PdNi3 in Pmmm by PBE -> cell volume 48.44 Å³, number of atoms in the cell 4
ScZrPd4 in F-43m by PBE -> cell volume 421.0 Å³, number of formula units Z 4, volume per atom 17.54 Å³